Calculated properties

When O on N's site in CdCON2H4Cl2 (P-1) (site 2i at 0.23 0.84 0.42) is calculated with r2SCAN+rVV10 with HSE06 band edges, the unpaired electrons (charge +1) is 0.00, the unpaired electrons (charge 0) is 1 and the unpaired electrons (charge -1) is 0.00.